Computed values

tetragonal PtPdZr6 (I4/mmm) by DFT-r2SCAN => reflectance at a wavelength of 450 nm 55 %, reflectance at a wavelength of 550 nm 63 %, reflectance at a wavelength of 633 nm 66 %, reflectance at a wavelength of 650 nm 67 %
Pb4SeCl6 (Cm) by r2SCAN+SOC => magnitude of the valence-band spin splitting 120 meV, CB spin splitting 15 meV, spin-splitting strength α in the conduction band 0.30 eV Å
monoclinic ScYLa2S6 (P2_1/c) by DFT-r2SCAN => lanthanum electric field gradient (Vzz) -10.3 ×10²¹ V/m², La quadrupolar asymmetry parameter ηQ 0.45, absolute value of the nuclear quadrupole coupling constant of lanthanum 51.3 MHz, maximum lanthanum nuclear quadrupole resonance (NQR) frequency 10.8 MHz, yttrium electric field gradient (Vzz) 2.38 ×10²¹ V/m², Y quadrupolar asymmetry parameter ηQ 0.85
AuCd-type IrMo, +1% biaxial strain in the (001) plane by DFT-PBEsol => lowest zone-center optical phonon frequency (negative if imaginary) 98.99 cm^-1
trigonal Mn2BaCs3Br9 (P-3m1) by r2SCAN+U+rVV10 => energy above the ground-state hull 58 meV per atom, crystallographic density Dx 4.23 g/cm³
Zr2Ni2Pd2InAl (P-4m2) by DFT-r2SCAN => lightness in the CIE L*a*b* color space 73, CIE a* -2, b* 3, CIELAB chroma 3
Zr2AuAg (Pmma) by PET-OMAD-S (machine-learned potential) => bulk elastic modulus 122 GPa
tetragonal Zn3Au2Pt (P4/mmm) by DFT-r2SCAN => lightness in the CIE L*a*b* color space 84, CIE a* 6, b* 10, CIELAB chroma 11
Au2SnSb (R-3m), (11-20) surface, 14.2 Å film by r2SCAN+SOC => work function 4.64 eV
rhombohedral AlS (R-3m) by a calculation of effective masses (r2SCAN on HSE06+D3's structure, without spin-orbit coupling) => electron density-of-states effective mass 1.00 m_e, density of states effective mass of holes mdh 2.16 m_e, direction-averaged hole mass 0.66 m_e, closest approach in energy of the next band to the lowest conduction band in the vicinity of the CBM 1.44 eV, smallest principal value of the conduction-band effective mass tensor 0.40 m_e, heaviest principal electron mass 0.48 m_e
Y5Mg5Fe4Al12Si6 (P4/mmm) by DFT-r2SCAN => nearest-neighbour bond length d(Y–Si) 3.00 Å
tetragonal VTa4Si3(101) (I4/mcm) by DFT-r2SCAN => work function 4.18 eV
orthorhombic GaCoMn (Pnma) by DFT-r2SCAN => cell volume per atom 12.8 Å³/atom
BP(110) covered by Mg by DFT-r2SCAN => specific interface energy γi 0.963 J/m^2
Pt3Cd/amorphous HfSiO4 interface by DFT-r2SCAN (remark: a learned potential made the glass; this method failed a lab check: effective work function on HfO₂) => effective metal work function 4.74 eV
monoclinic In2Ag2TeS3 (C2) by r2SCAN and r2SCAN+rVV10 => maximum Pockels coefficient r_max 6.24 pm/V, largest EO figure of merit n³r 129 pm/V, largest electro-optic n³r normalised to the permittivity along the field 12.0 pm/V